Calculated properties

formula, space group, functional, net spin moment (with spin-orbit coupling) [μB per formula unit]
Ca₅Rh₂Sb, I4/mcm, DFT-r2SCAN, 0.55
YHf2Ni9, R-3m, DFT-r2SCAN, 0.64
K₃Np₂O₅F₂, Cmcm, r2SCAN+U, 0.95
MgCo₂SbO₆, R3, r2SCAN+U, 3.00